At the DFT-r2SCAN level, orthorhombic SrPdCuAl$_{5}$ [#44] shows a unit-cell volume of 293.9 Å³ and a number of atoms in the cell of 16.

According to PET-OMat-S (machine-learned potential), cubic Ti$_{4}$Mn$_{16}$AlGa$_{3}$ [#215] has a unit-cell volume (24 atoms) of 296.8 Å³ and a volume per atom of 12.37 Å³.

According to DFT-PBEsol, monoclinic Na$_{2}$BiInS$_{4}$ [#10] has a unit-cell volume (Z = 1) of 177.4 Å³.

At the DFT-r2SCAN level, Cs2MoF5 [P4/mmm] (remark: not the ground state) shows a unit-cell volume (Z = 1) of 183.9 Å³ and a volume per atom of 22.99 Å³.

At the DFT-PBEsol level, orthorhombic Ru$_{7}$Al [#42] shows a unit-cell volume of 428.6 Å³ and a number of atoms in the cell of 32.

According to r²SCAN-L, orthorhombic Mo$_{2}$SiGe [#65] has a unit-cell volume (8 atoms) of 120.5 Å³.

At the TM level, tetragonal AuB [#129] shows a unit-cell volume (Z = 2) of 48.03 Å³.

According to DFT-PBEsol, orthorhombic TaNbV$_{2}$Cr$_{2}$ [#44] has a unit-cell volume of 168.7 Å³ and a number of atoms in the cell of 12.

According to DFT-r2SCAN, PaOsGe [Pnma] has a unit-cell volume (12 atoms) of 224.4 Å³.

According to DFT-r2SCAN, orthorhombic Hf$_{6}$Ti$_{2}$N$_{9}$ [#71] has a unit-cell volume of 397.8 Å³ and a number of formula units Z of 2.

According to DFT-PBE, tetragonal Hf$_{2}$CoPt$_{3}$Si$_{4}$ [#115] has a unit-cell volume (Z = 1) of 154.3 Å³.

At the DFT-r2SCAN level, rhombohedral Sc$_{3}$AlO$_{6}$ [#148] shows a unit-cell volume (hexagonal axes, 60 atoms) of 658.8 Å³ and a volume per atom of 10.98 Å³.

At the PET-MAD-S 1.6 (machine-learned potential) level, rhombohedral MgHgSe$_{2}$ [#160] shows a unit-cell volume (hexagonal axes) of 336.3 Å³ and a number of formula units Z of 3.

According to DFT-PBEsol, rhombohedral Al$_{3}$GaS$_{6}$ [#146] has a unit-cell volume (hexagonal axes) of 521.0 Å³ and a number of formula units Z of 3.

At the PET-OMat-S (machine-learned potential) level, cubic Sc$_{2}$AlIn [#225] shows a unit-cell volume of 336.2 Å³ and a number of formula units Z of 4.

At the DFT-PBEsol level, CaSn2S5 [P-1] shows a unit-cell volume (16 atoms) of 383.5 Å³.

At the DFT-r2SCAN level, tetragonal Lu$_{5}$Pt$_{2}$Sb [#140] shows a unit-cell volume (Z = 4) of 760.0 Å³ and a volume per atom of 23.75 Å³.

According to r²SCAN+rVV10, orthorhombic Sr$_{4}$As$_{3}$ [#55] has a unit-cell volume of 1699 Å³ and a number of atoms in the cell of 56.

At the DFT-r2SCAN level, cubic Laves phase ScCo$_{2}$ shows a unit-cell volume of 327.8 Å³, a number of formula units Z of 8 and a volume per atom of 13.66 Å³.

According to DFT-r2SCAN, K4Mg2OsTaO6F6 [P4/mmm] has a unit-cell volume of 748.2 Å³ and a number of formula units Z of 3.

At the DFT-PBEsol level, orthorhombic AuCu$_{2}$Sn [#38] shows a unit-cell volume of 250.2 Å³ and a number of formula units Z of 4.

According to DFT-r2SCAN, hexagonal Li$_{2}$ZnGeC$_{6}$ [#187] has a unit-cell volume (Z = 1) of 131.8 Å³ and a volume per atom of 13.18 Å³.

According to DFT-r2SCAN, tetragonal LaBa$_{2}$NbO$_{6}$ [#123] has a unit-cell volume (Z = 1) of 167.1 Å³.

At the DFT-r2SCAN level, orthorhombic Li$_{3}$La [#63] shows a unit-cell volume of 412.5 Å³, a number of atoms in the cell of 16 and a volume per atom of 25.78 Å³.

According to DFT-r2SCAN, monoclinic Ge$_{2}$Nb$_{2}$O$_{7}$ [#12] has a unit-cell volume (Z = 2) of 280.4 Å³.

At the DFT-r2SCAN level, hexagonal ZrNbAlC [#187] shows a unit-cell volume (Z = 2) of 126.4 Å³ and a volume per atom of 15.80 Å³.

At the r²SCAN+U level, monoclinic Ca$_{2}$Gd$_{2}$NiMnO$_{8}$ [#8] shows a unit-cell volume of 338.0 Å³, a number of formula units Z of 2 and a volume per atom of 12.07 Å³.

According to DFT (LDA), rhombohedral Ti$_{3}$Nb$_{3}$Pb$_{2}$ [#155] has a unit-cell volume (hexagonal axes, Z = 3) of 425.3 Å³.

According to PET-OMat-S (machine-learned potential), orthorhombic MoAgPt [#65] has a unit-cell volume (Z = 4) of 193.8 Å³ and a volume per atom of 16.15 Å³.

According to DFT-r2SCAN, C15 HfMo$_{2}$ has a unit-cell volume of 430.2 Å³, a number of atoms in the cell of 24 and a volume per atom of 17.92 Å³.

According to GFN1-xTB (tight binding), cubic In$_{4}$As$_{3}$P [#215] has a unit-cell volume (8 atoms) of 221.4 Å³.

According to PET-OMAD-S (machine-learned potential), TiNb2MoN4 [Pmm2] has a unit-cell volume (Z = 1) of 79.76 Å³.